Within PBEsol+U, Zn<sub>2</sub>GaPN<sub>4</sub> (I-4) is found to have a theoretical energy gap of 3.1 eV.